Computed values

YSeI in Pmmn, -1% biaxial strain in the (001) plane / r2SCAN+D3(BJ) / total energy per atom referenced to zero strain: 1.793 meV/atom / mean biaxial stress (tension positive): -0.821 GPa
CeAsS in Pnma / r2SCAN / total magnetic moment per atom: 0.0 μ_B/atom
Ta6Mo2Rh in C2/m / r2SCAN / nearest-neighbour Ta–Mo distance: 2.73 Å / nearest-neighbour Ta–Rh distance: 2.77 Å
YSc2RhIn3Ge2 in Amm2 / r2SCAN / C44: 49.0 GPa / C55: 72.3 GPa / C66: 69.0 GPa
PbSnO3 in R-3 / r2SCAN / average nearest-neighbor distance ⟨d_NN⟩: 2.107 Å / lattice parameter a: 5.431 Å
Pd12Cu3Au in P4/mmm / r2SCAN / number of electrons in occupied 4d states per Pd atom: 9.3 / occupied Pd 4d band center relative to the Fermi level: -2.57 eV / number of electrons in occupied 3d states per Cu atom: 9.8 / occupied Cu 3d band center relative to the Fermi level: -2.00 eV / number of electrons in occupied 5d states per Au atom: 9.7 / occupied Au 5d band center relative to the Fermi level: -4.10 eV
Y7ScO12 in R-3 / HSE06 / computed minimum direct band gap: 5.93 eV / computed E_g (with SOC): 5.91 eV / density: 4.95 g cm⁻³ / energy above the lowest-energy combination of other phases: 3 meV/atom
LiLuNiSn in F-43m / r2SCAN / volume per atom: 17 Å³/atom